Ti3Zn2Ga (space group P4/mmm) | HSEsol | unit-cell volume 89.60 Å³ | number of formula units Z 1 | volume per atom 14.93 Å³
Y3ScTe4 (space group Cmmm) | r2SCAN+rVV10 | volume of the unit cell (Z = 2) 448.5 Å³
ordered Ge0.875Sn0.125 (space group Pmn2_1) | GFN1-xTB (tight binding) | cell volume 402.9 Å³ | number of atoms in the cell 16
H2HgNCl (space group Pmma) | r2SCAN+rVV10 | volume of the conventional unit cell (Z = 2) 150.1 Å³
TiMoMnAl (space group F-43m) | r2SCAN | volume of the unit cell (16 atoms) 240.0 Å³
LiAlO2 (space group Cmmm) | PBE | unit-cell volume 171.4 Å³ | number of atoms in the cell 16
LiZnAl3P4 (space group P-4m2) | r2SCANh | unit cell volume (Z = 1) 168.7 Å³
Sc4PtGe3 (space group Pmm2) | r2SCAN | unit cell volume 153.3 Å³ | number of formula units Z 1 | volume per atom 19.16 Å³
BaCoTe2O8 (space group C2/m) | HSE06 | unit cell volume 404.0 Å³ | number of atoms in the cell 24 | volume per atom 16.83 Å³
Ca6AsNSb2 (space group Fm-3m) | PBEsol | unit cell volume 1061 Å³ | number of atoms in the cell 40
Cd3Zn17O20 (space group Pmm2) | PBE0 | unit cell volume 499.6 Å³ | number of formula units Z 1 | volume per atom 12.49 Å³
Cs2PbHgF6 (space group Fm-3m) | r2SCAN+rVV10 | volume of the unit cell (Z = 4) 817.6 Å³
KRbAu2 (space group Fm-3m) | PBEsol+D3 | unit cell volume 451.2 Å³ | number of formula units Z 4
rutile NbO2 (space group P42/mnm) | LDA | volume of the unit cell (Z = 2) 70.48 Å³
ZrSi6C4Ge3 (space group R3m) | LDA | unit cell volume (hexagonal axes) 598.9 Å³ | number of atoms in the cell 42
Pd2NiSi4 (space group C2/m) | HSE06 | unit cell volume (Z = 2) 205.4 Å³
LaHf4N6 (space group Cmcm) | r2SCAN | volume of the unit cell (44 atoms) 567.6 Å³ | volume per atom 12.90 Å³
GeSiO4 (space group F-43m) | PBE | unit cell volume (24 atoms) 461.3 Å³
InNH2 (space group P3m1) | r2SCAN+D3(BJ) | volume of the conventional unit cell (4 atoms) 51.12 Å³
MgLi2SiTe4 (space group I-42m) | PET-OMat-S (machine-learned potential) | volume of the unit cell 493.1 Å³ | number of formula units Z 2
CsRbIn2Br4 (space group C2) | optPBE-vdW | cell volume V 671.7 Å³ | number of formula units Z 2
LaAuSi (space group Immm) | r2SCAN | conventional cell volume 280.1 Å³ | number of atoms in the cell 12
HfSiO4 (space group Cmmm) | SevenNet-l3i5+D3(BJ) (machine-learned potential) | unit cell volume 122.3 Å³ | number of atoms in the cell 12
MgSnN2 (space group R-3m) | r2SCAN+rVV10 | cell volume V (hexagonal axes, 12 atoms) 133.3 Å³
BaNiCu (space group P2_1/m) | r2SCAN+rVV10 | volume of the conventional unit cell 169.1 Å³ | number of formula units Z 2
PtSbP (space group P2_13) | PBE | volume of the conventional unit cell (12 atoms) 233.0 Å³
NaSc4P4 (space group I4/mmm) | r2SCAN | unit cell volume 382.5 Å³ | number of atoms in the cell 18
hcp Fe | PBE (remark: doubtful) | unit cell volume (2 atoms) 20.33 Å³
CdS (space group P6_3/mmc) | PBEsol | conventional cell volume 80.48 Å³ | number of atoms in the cell 4 | volume per atom 20.12 Å³
Ba2Ir2RhAuB4 (space group C222) | HSE06 | cell volume 353.1 Å³ | number of formula units Z 2
AgSbSe2 (space group R-3m) | r2SCAN | unit-cell volume (hexagonal axes, 12 atoms) 286.2 Å³ | volume per atom 23.85 Å³
Tl3NdTm2Se6 (space group C2/m) | r2SCAN+rVV10 | cell volume 685.7 Å³ | number of formula units Z 2